DFT results

When L21 Cu2ZrIn is calculated with r2SCAN, for the best-conducting or the mean polarisation, the ħω at interband Im ε = 1 (best-conducting or mean polarization) is 0.55 eV.